PbRe₂O₆ [P-31m] / DFT (PBEsol) (remark: doubtful) / lowest optical phonon at the zone centre (negative if imaginary): 70.24 cm⁻¹
MgSb₂Te₄ [R-3m] / r2SCAN+rVV10 / elastic constant (C11): 76.0 GPa / elastic constant (C12): 23.9 GPa / elastic constant (C13): 19.8 GPa / elastic constant (C33): 37.7 GPa / elastic constant (C44): 18.2 GPa / elastic constant (C14): 6.5 GPa
Zr₂TiAu [P4/mmm] / DFT (PBEsol) / density of states within about 0.4 eV of the Fermi level: 0.882 states/eV per atom
ZrMoO4 [P21/c] / DFT (r2SCAN) / formation energy: -2.89 eV per atom
Ni₂MnRhO₆ [R3] / r2SCAN+U / plasma frequency: 1.19 eV / rms Fermi velocity: 1.09 ×10⁵ m/s / resistivity times mean free path: 41.0 ×10⁻¹⁶ Ω m² / lowest plasma frequency: 1.10 eV / highest plasma frequency: 1.35 eV / resistivity times mean free path along best axis: 33.7 ×10⁻¹⁶ Ω m²
TiGe₂O₆ [C2/c], calculated at 300 K / DFT (r2SCAN) / isochoric heat capacity: 2.28 MJ/(m³ K) / cubic forces at classical thermal displacements percent of harmonic: 15
Mg₉Si₅ [R-3] / DFT (r2SCAN) / energy above hull: 69 meV/atom / cohesive energy: 2.89 eV/atom / density: 2.18 g/cm³
Tl₃Sc₂US₆ [C2/m] / DFT (r2SCAN) / sizes of spin moments (with spin-orbit coupling, U): 2.23 μB
Fm-3m NaI(110) on I-42d AgGaTe2(101) / r2SCAN+rVV10 with HSE06 band edges / valence offset (film less substrate): -1.54 eV / conduction offset (film less substrate): 1.87 eV
F-43m AlAs(110) on P-4m2 InGaP2(100) [zincblende (110)], fit 2 / r2SCAN+rVV10 / work of separation: 1.96 J/m² / shortest distance across: 2.36 Å / interface dipole: -0.22 eV
PdCd₂Ga [P6₃/mmc] / DFT (r2SCAN) / colour CIELAB (L*): 85 / colour CIELAB (a*): -1 / colour CIELAB (b*): 1 / colour CIELAB (C*): 2
Fe₅O₇ [Cm] / r2SCAN+U / highest mode slope: 4.7 cm-1/GPa / highest mode Gruneisen parameter: 1.34 / least Gruneisen parameter of modes from 50 cm-1: 0.83 / bulk modulus: 191 GPa
InGaAs₂ [R3m] / HSE03 / computed smallest direct gap: 0.340 eV [experiment: Ga0.5In0.5As (alloy, F-43m): band gap = 0.75 eV]
KPb₂ScCl₈ [P2/m] / r2SCAN+rVV10 shifted to the HSE06 gap / refractive index at long wavelengths: 1.87 / electronic permittivity: 3.51 / refractive index at 589 nm: 1.93 / birefringence at long wavelengths: 0.040 / birefringence at 589 nm: 0.041 / Abbe number: 23
ScRuIr₂B [P4/mmm] / DFT (r2SCAN) / absorption of a small sphere in water (400 to 700 nm): 6.6 μm²/μm³ / absorption of a small sphere in water (700 to 1350 nm): 5.2 μm²/μm³
Ca₂Ag₃GaSn₄ [P-4m2] / DFT (r2SCAN) / mean Bader charge (Ca): 1.44 e / mean Bader charge (Ag): -0.58 e / mean Bader charge (Ga): -0.02 e / mean Bader charge (Sn): -0.28 e